Computed values

Crystal  Space group  Theory  Remark  ΔHf [eV per atom]
CoSeO4·5H2O  P-1  r2SCAN+U+rVV10  -  -1.1
tetragonal InNbZn2  P4/mmm, no. 123  DFT (PBEsol)  -  -0.1
NbNi4Pt  F-43m  DFT (r2SCAN)  -  -0.4
tetragonal MoNV  P4/nmm, no. 129  r2SCAN+SOC  -  -0.7
monoclinic Co2FeGaIn3  C2/m, no. 12  DFT (r2SCAN)  doubtful  0.1
tetragonal CuMgO2  I41/amd, no. 141  r2SCAN+U  -  -1.9
orthorhombic NaO7Rb2U2  Cmcm, no. 63  r2SCAN+U  -  -2.9
tetragonal AgMg3Zn2  P4/mmm, no. 123  vdW-DF3-opt2  doubtful: it includes the strain energy of another functional's geometry  -0.1
hexagonal BaHgO2  P63/mmc, no. 194  r2SCAN+D3(BJ)-ATM  -  -1.8
Fe(IO3)3  P63  DFT (r2SCAN)  -  -0.5
trigonal Br2GeLa2  P-3m1, no. 164  r2SCAN+rVV10  -  -1.7
trigonal C3TiVW  P3m1, no. 156  hybrid DFT (HSE06)  -  -0.5
hexagonal AlGaS2  P-6m2, no. 187  SCAN+rVV10  -  -0.9
monoclinic Pd2PtZn6  C2/c, no. 15  DFT (r2SCAN)  -  -0.5
Cu2TiO4  P-1  DFT (r2SCAN)  -  -1.8
tetragonal Na2RbSe4Ta  I-42m, no. 121  SCAN+rVV10  -  -1.2
Sr2Cu5Al5  Amm2  DFT (r2SCAN)  -  -0.3
orthorhombic AgBr2Cl2K2Li  Pmm2, no. 25  PET-OMat-S (machine-learned potential)  -  -1.5
SrPd5  P6/mmm  DFT (r2SCAN)  -  -0.4
orthorhombic Co5La2Zn5  Pmmm, no. 47  DFT (r2SCAN)  -  -0.1
PtCd8  I4/mmm  PET-OMAD-S (machine-learned potential)  -  -0.1
SrCa2TeSe2  Cm  DFT (PBEsol)  doubtful: it relaxed to a cell whose proportions differ from the given one's by over 8%  -1.9
monoclinic Al3Pt2Sr  C2/m, no. 12  DFT (r2SCAN)  -  -1.0
orthorhombic CaO9P2Ti2  Pnma, no. 62  r2SCAN+U  -  -3.0
HfVGa  Imma  r2SCAN+SOC  -  -0.4
Mg3NbO5  P1  DFT (r2SCAN)  -  -2.9
orthorhombic Ca7Ge3H3Li  Pnma, no. 62  DFT (r2SCAN)  -  -0.7
rhombohedral LuS2Tl  R-3m, no. 166  DFT (r2SCAN)  -  -1.7
orthorhombic Ir6Rh5V  Immm, no. 71  DFT (r2SCAN)  -  -0.2
orthorhombic HgMnO4Pb  Imma, no. 74  r2SCAN+U  -  -1.2
monoclinic BiF6RbTl2  P21/c, no. 14  DFT (r2SCAN)  -  -2.4
tetragonal I4K2Mg  I4/mmm, no. 139  PET-MAD-S 1.6 (machine-learned potential)  -  -1.6